Simulation summary

Q: What does MS-B86bl give for C11b Cr2Al (space group I4/mmm) (-1% uniaxial strain along [100])?
A: The computed band gap is 0.00 eV.

Task: estimate the r²SCAN with spin–orbit coupling result for electron transport in HfGeO4 (hafnium germanate) (space group I4_1/a, no. 88).
Answer: absolute Seebeck coefficient S(T = 900 K) at doping level N = 1e+18 cm⁻³ -753 μV K⁻¹, absolute Seebeck coefficient S(T = 900 K) at doping level N = 1e+19 cm⁻³ -554 μV K⁻¹, absolute Seebeck coefficient S(T = 900 K) at doping level N = 1e+20 cm⁻³ -357 μV K⁻¹ and absolute Seebeck coefficient S(T = 900 K) at doping level N = 1e+21 cm⁻³ -167 μV K⁻¹

Q: What does r²SCAN+rVV10 give for TlPuSe2 (space group R-3m)?
A: The separation of the two highest valence bands in the VBM spin channel is 0.52 eV.

Task: estimate the revPBE+D3 result for Bi2Pb3S6 (space group Cmcm, no. 63).
Answer: compression modulus 55 GPa

Q: What does r²SCAN with spin–orbit coupling give for electron transport in Ca3IrC3N3 (space group P6_3/m, no. 176) (remark: The undoped crystal's own electrons and holes change the coefficient by 10 μV/K or more up to 10¹⁸ per cm³ at 900 K, and the second set's often at heavier doping and lower temperature too. Those values hang on the gap, and on giving electrons and holes the same relaxation time. r2SCAN usually makes a gap too narrow. HSE06 gives these bands a gap of 1.43 eV)?
A: The max. power factor/τ (T = 300 K) is 4.1 ×10¹⁰ W/(m K² s), the max. power factor/τ (T = 600 K) is 11 ×10¹⁰ W/(m K² s) and the max. power factor/τ (T = 900 K) is 20 ×10¹⁰ W/(m K² s).

Q: What does r²SCAN+rVV10 give for Sn6TiF16 (space group C2/c, no. 15)?
A: The electron effective mass along the c axis is 37 m_e.

Q: What does r2SCAN give for Si(Se) (next to 2 Cu and 2 Ge) in orthorhombic copper germanium selenide (space group Imm2, no. 44) (1 of 15 replaced)?
A: The energy of substitution is 1.22 eV.

Task: estimate the r2SCAN result for Zn4PdTi5 (space group Pmmm, no. 47).
Answer: mean Bader atomic volume of titanium 11.9 Å3, mean Bader atomic volume of palladium 21.1 Å3 and mean Bader atomic volume of zinc 18.3 Å3

Task: estimate the r2SCAN result for In3Ca (space group I4/mmm, no. 139).
Answer: ħω_p (intraband, unscreened) 7.00 eV, smallest principal value of unscreened ħω_p 6.62 eV, lowest bulk plasmon energy 11.26 eV, plasmonic FOM (−Re ε/Im ε) at 633 nm 1.3, solar absorptance at zero transmittance 21 % and VLT (10 nm film) 21 %

Task: estimate the r²SCAN+U result for NpCdNaBr6 (space group P-31c, no. 163).
Answer: average volume per atom 33.0 Å³/atom

Task: estimate the r²SCAN+rVV10 with HSE06 band edges result for F(i) in WOF4 (tungsten oxytetrafluoride) (space group I4, no. 79) (under the most favorable growth conditions for the defect).
Answer: defect formation energy E^f for a mid-gap Fermi level 2.83 eV

Task: estimate the PBEsol+SOC result for Sr2Cr3As2O2 (space group I-4m2) (at 12 GPa).
Answer: total magnetic moment per atom 0.34 μB per atom